DFT results

V2O3(SeO3)2 (P21/c), S_O, crystallographic site 4e at (0.06, 0.54, 0.84), synthesis conditions most favoring the defect
functional: r2SCAN+rVV10 with HSE06 band edges
remark: further charges may be stable
formation energy (charge +2, Fermi level at VBM): -0.08 eV
formation energy (charge +1, Fermi level at VBM): 2.08 eV
formation energy (charge 0, Fermi level at VBM): 3.31 eV

MgCdSe2 (P3m1), Tm on Cd's site, in the growth that favours it most
functional: r2SCAN+rVV10 with HSE06 band edges
formation energy (charge +1, Fermi level at VBM): -0.65 eV
formation energy (charge 0, Fermi level at VBM): 1.68 eV

In4AsP3 (Amm2), Si on P's site, site 2b at 0.5 0 0.37, in the growth that favours it most
functional: r2SCAN+rVV10 with HSE06 band edges
formation energy (charge +1, Fermi level at VBM): 2.17 eV
formation energy (charge 0, Fermi level at VBM): 1.47 eV
formation energy (charge -1, Fermi level at VBM): 1.49 eV

SrSc2F8 (C2/m), Li_Sr, at the chemical potential limit most favorable to the defect
functional: r2SCAN with HSE06 band edges
remark: further charges may be stable
formation energy (charge 0, Fermi level at VBM): 1.10 eV
formation energy (charge -1, Fermi level at VBM): 3.78 eV

BaIn2O4 (P21/c), F_O, crystallographic site 4e at (0.09, 0.69, 0.45), synthesis conditions most favoring the defect
functional: r2SCAN with HSE06 band edges
remark: further charges may be stable
formation energy (charge +1, Fermi level at VBM): -1.96 eV
formation energy (charge 0, Fermi level at VBM): 0.73 eV

Bi2O2(TeO3) (Aem2), Bi on Te's site, in the growth that favours it most
functional: r2SCAN+rVV10 with HSE06 band edges
remark: further charges may be stable
formation energy (charge -1, Fermi level at VBM): 2.33 eV

SrCa5O6 (C2/m), Fe_Ca, Wyck. 4h, x/a = 0, y/b = 0.17, z/c = 0.5, allowed chemical potentials that minimize the defect's E_f
functional: r2SCAN with HSE06 band edges
formation energy (charge +3, Fermi level at VBM): -2.44 eV
formation energy (charge +2, Fermi level at VBM): -2.29 eV
formation energy (charge +1, Fermi level at VBM): -1.35 eV
formation energy (charge 0, Fermi level at VBM): 1.32 eV
formation energy (charge -1, Fermi level at VBM): 5.70 eV

InVO4 (Cmcm), Tm on In's site, in the growth that favours it most
functional: r2SCAN with HSE06 band edges
formation energy (charge 0, Fermi level at VBM): 0.62 eV

Cu2ZnSnS4 (Pmn21), F on S's site, site 2a at 0 0.32 0.87, in the growth that favours it most
functional: r2SCAN with HSE06 band edges
remark: further charges may be stable
formation energy (charge +1, Fermi level at VBM): 0.62 eV
formation energy (charge -1, Fermi level at VBM): 2.14 eV

YCuSe2 (C2/m), Br_Se, 4i site at (0.38, 0, 0.71), under the growth conditions most favorable for the defect
functional: r2SCAN with HSE06 band edges
formation energy (charge +1, Fermi level at VBM): 0.10 eV
formation energy (charge 0, Fermi level at VBM): 2.01 eV

ZnIn2Se2S2 (P1), Va_In, under growth conditions most conducive to the defect, on the 1a site at (0.5, 0.49, 0.0)
functional: r2SCAN+rVV10 with HSE06 band edges
formation energy (charge -3, Fermi level at VBM): 7.04 eV

AgCuAl2Te4 (I-4), Va_Ag, at the chemical potential limit most favorable to the defect
functional: r2SCAN+rVV10 with HSE06 band edges
formation energy (charge 0, Fermi level at VBM): 0.62 eV
formation energy (charge -1, Fermi level at VBM): 0.70 eV

Ga2SbAs (I-42d), Tb_Ga, at the chemical potential limit most favorable to the defect
functional: r2SCAN+rVV10 with HSE06 band edges
formation energy (charge 0, Fermi level at VBM): 2.38 eV
formation energy (charge -1, Fermi level at VBM): 4.15 eV

zinc-blende gallium monoarsenide (F-43m), Na_i, at the chemical potential limit most favorable to the defect
functional: r2SCAN with HSE06 band edges
formation energy (charge +1, Fermi level at VBM): 0.53 eV
formation energy (charge 0, Fermi level at VBM): 1.88 eV

cesium tetrafluoroantimonate (Pbam), O_F, Wyck. 4h, x/a = 0.16, y/b = 0.1, z/c = 0.5, allowed chemical potentials that minimize the defect's E_f
functional: r2SCAN with HSE06 band edges
formation energy (charge +1, Fermi level at VBM): -0.25 eV
formation energy (charge -1, Fermi level at VBM): 3.83 eV

indium trifluoride (R-3c), Zn_In, at the chemical potential limit most favorable to the defect
functional: r2SCAN with HSE06 band edges
remark: further charges may be stable
formation energy (charge 0, Fermi level at VBM): 0.65 eV
formation energy (charge -1, Fermi level at VBM): 4.12 eV

hafnium zirconate (P-4m2), Al_Zr, at the chemical potential limit most favorable to the defect
functional: r2SCAN with HSE06 band edges
formation energy (charge +1, Fermi level at VBM): 0.73 eV
formation energy (charge 0, Fermi level at VBM): 2.49 eV
formation energy (charge -1, Fermi level at VBM): 3.37 eV

rubidium hydrogen sulphate (Pc), F_O, under growth conditions most conducive to the defect, on the 2a site at (0.84, 0.49, 0.94)
functional: r2SCAN with HSE06 band edges
formation energy (charge +1, Fermi level at VBM): -1.80 eV
formation energy (charge 0, Fermi level at VBM): 1.30 eV
formation energy (charge -1, Fermi level at VBM): 5.24 eV

B1 scandium(III) nitride, Sc_i, at the chemical potential limit most favorable to the defect
functional: r2SCAN with HSE06 band edges
remark: further charges may be stable
formation energy (charge +3, Fermi level at VBM): 3.62 eV
formation energy (charge +2, Fermi level at VBM): 4.52 eV
formation energy (charge +1, Fermi level at VBM): 5.43 eV
formation energy (charge 0, Fermi level at VBM): 6.35 eV

magnesium tellurite molybdate (P21212), Mo_Te, at the chemical potential limit most favorable to the defect
functional: r2SCAN+rVV10 with HSE06 band edges
remark: further charges may be stable
formation energy (charge +2, Fermi level at VBM): -2.00 eV
formation energy (charge 0, Fermi level at VBM): 2.38 eV
formation energy (charge -1, Fermi level at VBM): 5.69 eV
formation energy (charge -3, Fermi level at VBM): 14.34 eV

CuHg2InS4 (Pmn21), Sn_In, at the chemical potential limit most favorable to the defect
functional: r2SCAN with HSE06 band edges
formation energy (charge +1, Fermi level at VBM): -0.46 eV
formation energy (charge 0, Fermi level at VBM): 0.26 eV

C6H3N2SBr (P-1), Va_Br, μ_i fixed by the host's decomposition phases
functional: r2SCAN+rVV10 with HSE06 band edges
remark: further charges may be stable
formation energy (charge 0, Fermi level at VBM): 2.38 eV
formation energy (charge -1, Fermi level at VBM): 5.62 eV

La4Bi2S9 (Pnma), Mg_La, Wyckoff position 4c at (0.32, 0.25, 0.27), growth conditions giving the defect its lowest formation energy
functional: r2SCAN+rVV10 with HSE06 band edges
formation energy (charge +1, Fermi level at VBM): 1.39 eV
formation energy (charge -1, Fermi level at VBM): 2.11 eV

Er2HfS5 (Pnma), Co on Hf's site, in the growth that favours it most
functional: r2SCAN with HSE06 band edges
formation energy (charge +1, Fermi level at VBM): 1.83 eV
formation energy (charge 0, Fermi level at VBM): 1.71 eV
formation energy (charge -1, Fermi level at VBM): 2.53 eV
formation energy (charge -2, Fermi level at VBM): 4.06 eV

W2SeS3 (Pm), Se_i, at the chemical potential limit most favorable to the defect
functional: r2SCAN+rVV10 with HSE06 band edges
remark: further charges may be stable
formation energy (charge 0, Fermi level at VBM): 3.50 eV

α-PbO2-type germanium(IV) oxide, Sb_Ge, at the chemical potential limit most favorable to the defect
functional: r2SCAN with HSE06 band edges
remark: further charges may be stable
formation energy (charge +1, Fermi level at VBM): -2.32 eV
formation energy (charge 0, Fermi level at VBM): 1.64 eV

Ti2SnO6 (P-31m), Va_Ti, at the chemical potential limit most favorable to the defect
functional: r2SCAN with HSE06 band edges
remark: further charges may be stable
formation energy (charge -4, Fermi level at VBM): 12.55 eV

MgGeTeO6 (P-31c), N on O's site, in equilibrium with the phases into which the crystal would decompose
functional: r2SCAN with HSE06 band edges
formation energy (charge +3, Fermi level at VBM): 0.49 eV
formation energy (charge +2, Fermi level at VBM): 1.51 eV
formation energy (charge 0, Fermi level at VBM): 4.40 eV
formation energy (charge -1, Fermi level at VBM): 7.58 eV

Mg2ZnTe3 (Cc), Va_Te, under growth conditions most conducive to the defect, on the 4a site at (0.38, 0.08, 0.14)
functional: r2SCAN+rVV10 with HSE06 band edges
formation energy (charge +2, Fermi level at VBM): -0.04 eV
formation energy (charge +1, Fermi level at VBM): 1.52 eV
formation energy (charge 0, Fermi level at VBM): 2.69 eV
formation energy (charge -1, Fermi level at VBM): 5.07 eV
formation energy (charge -2, Fermi level at VBM): 7.17 eV
formation energy (charge -3, Fermi level at VBM): 10.64 eV

barium digermanate (Cmce), Va_Ge, 8f position, fractional coordinates 0, -0.0, 0.36, synthesis conditions most favouring the defect
functional: r2SCAN with HSE06 band edges
formation energy (charge -4, Fermi level at VBM): 15.05 eV

Ba2YAlSe5 (P-1), Al_Y, at the chemical potential limit most favorable to the defect
functional: r2SCAN+rVV10 with HSE06 band edges
formation energy (charge +2, Fermi level at VBM): 0.67 eV
formation energy (charge +1, Fermi level at VBM): 0.21 eV
formation energy (charge 0, Fermi level at VBM): 0.52 eV
formation energy (charge -1, Fermi level at VBM): 3.44 eV
formation energy (charge -2, Fermi level at VBM): 6.55 eV

scandium orthotantalate (Pnc2), Ti_Ta, at the chemical potential limit most favorable to the defect
functional: r2SCAN with HSE06 band edges
formation energy (charge +1, Fermi level at VBM): 0.95 eV
formation energy (charge 0, Fermi level at VBM): 1.69 eV
formation energy (charge -1, Fermi level at VBM): 2.77 eV
formation energy (charge -2, Fermi level at VBM): 7.46 eV